Simulation summary

compound; symmetry; system; theory; result; measured
Zr4Cu3SrO12; Im-3, #204; -; HSE06; "electronic dielectric constant 4.60; refractive index n 2.15; birefringence Δn 0.000; reflectance R (hν < Eg) 0.133; high-frequency polarizability α∞ 30.9 Å³ per formula unit"; -
Tl2TaRb5As4; Pnma, #62; -; a photodiode's simulation (drift-diffusion, with HSE06's gap and AMSET on r2SCAN's bands); "bandwidth-efficiency product 0.00 GHz; photodiode quantum efficiency (QE) at 630 nm 0.00 %"; -
HfTi2B4; Immm; -; r2SCAN; "density of states at the Fermi energy including spin-orbit interaction 0.28 per eV per atom; E_coh (SOC) 6.69 eV per atom"; -
MoY2O6; P42/mnm, #136; (100) face, outermost layer O, subsurface 2 O, from the bulk band edges; r2SCAN; surface EA 5.2 eV; -
Al3Ni5; Cmmm, #65; at a temperature of 600 K; r2SCAN; "force from third-order IFCs as % of that from second-order IFCs at classical thermal displacements 21; four-phonon scattering as a percentage of all scattering of heat-carrying phonons 10; coherence contribution to lattice thermal conductivity in percent 7"; -
AlLuSi2; P-3m1, #164; -; PBEsol; "lowest zone-centre optic mode frequency (negative when imaginary) 72.62 1/cm; ρab (phonon-limited, 300 K) 17.21 micro-ohm cm; c-axis electron-phonon resistivity at 300 K 64.25 micro-ohm cm; dimensionless electron–phonon coupling λel-ph 0.355; electron mean free path λ (300 K) 9.704 nm"; -
B2 AlRh; -; lithium incorporated on the aluminum sublattice, 1 in every 16 substituted; HSEsol; DOS within ~0.4 eV of EF 0.119 states/eV per atom; -
AcY2Li3S6; C2/m, #12; -; r2SCAN; "hole effective mass at 2° from the c* axis 0.48 mₑ; b-axis hole mass mh,b 2.3 mₑ; effective hole mass along a direction 2° from the a axis 2.9 mₑ"; -
V2HfSr3O9; C2, #5; -; r2SCAN+U; "elastic constant C11 303 GPa; elastic constant C12 94.9 GPa; elastic constant C13 100 GPa; elastic constant C22 305 GPa; elastic constant C23 103 GPa; elastic constant C33 300 GPa"; -
HfC2N4; Pbcn, #60; -; evGW0; computed Eg 4.9 eV; -
LaPtAu; Pmma; -; r2SCAN; "La 5d contribution to N(EF) in states per eV per La atom 0.55; La 4f contribution to N(EF) in states per eV per La atom 0.057; Pt 5d contribution to N(EF) in states per eV per Pt atom 0.14; Au 5d contribution to N(EF) in states per eV per Au atom 0.060"; -
CrN; I4/mmm, #139; -; PBEsol+SOC; "DOS within ~0.4 eV of EF 0.797 states/eV per atom; highest spin magnetic moment among all atomic sites 2.127 μB; maximum absolute m_orb over all atomic sites 0.031 μB"; CrN (orthorhombic, Pnma): ordered moment 2.4 μB (for Cr)
Na2MnAlS4; I-4; -; r2SCAN; "magnitude of the Al quadrupole coupling constant 3.95 MHz; highest-frequency Al NQR line 1.19 MHz; zz component of the S electric-field-gradient tensor in its principal axis system 6.06 ×10²¹ V/m²; η of the EFG at S 0.56; magnitude of the S quadrupole coupling constant 10.2 MHz; highest-frequency S NQR line 5.35 MHz"; -
Sb3O2S3; I4/mmm, #139; -; r2SCAN+rVV10; "zz component of the O electric-field-gradient tensor in its principal axis system -0.97 ×10²¹ V/m²; η of the EFG at O 0.80; magnitude of the O quadrupole coupling constant 0.598 MHz; highest-frequency O NQR line 0.163 MHz"; -
Y2CS; R-3m, #166; at a temperature of 600 K; r2SCAN; "force from third-order IFCs as % of that from second-order IFCs at classical thermal displacements 18; four-phonon scattering as a percentage of all scattering of heat-carrying phonons 10; coherence contribution to lattice thermal conductivity in percent 3"; -
Y2Si9B36C; Cm; (20-1) surface, ending in half a plane of Y over Si, from the bulk band edges; HSE06; surface IP 5.2 eV; -